Simulation summary

[isotropic Eliashberg theory in r2SCAN] Hf₄C₃N (R3̄m): r2SCAN superconducting transition temperature from isotropic Eliashberg theory = 0.0 K